DFT results

Within DFT-r2SCAN, LiSi11B6 (Pmna, No. 53) is found to have a 1/α at 30.4 nm (TDDFT) of 174.1 nm, a 1/α at 58.4 nm (TDDFT) of 37.5 nm, a R(30.4 nm) from TDDFT of 0.25 % and a R(58.4 nm) from TDDFT of 7.1 %. Within DFT-r2SCAN, Ca2Pt2Ag intermetallic (Immm, No. 71) is found to have a 1/α at 30.4 nm (TDDFT) of 11.1 nm, a 1/α at 58.4 nm (TDDFT) of 12.8 nm, a R(30.4 nm) from TDDFT of 2.49 % and a R(58.4 nm) from TDDFT of 3.4 %.